Simulation summary

[PET-OMat-S+D3(BJ) (machine-learned potential)] zinc silicon nitride (ZnSiN₂) in R3̄m: lowest q = 0 optical phonon frequency ν_opt (minus sign if imaginary) = 101.8 1/cm, mean phonon thermal conductivity κph at a temperature of 300 K = 12.95 W m⁻¹ K⁻¹, lattice thermal conductivity κ⊥ (normal to c) at 300 K = 15.74 W m⁻¹ K⁻¹, κL,c(300 K) = 7.375 W m⁻¹ K⁻¹, isotopically pure lattice thermal conductivity κ_pure at 300 K, averaged over x, y and z = 13.32 W m⁻¹ K⁻¹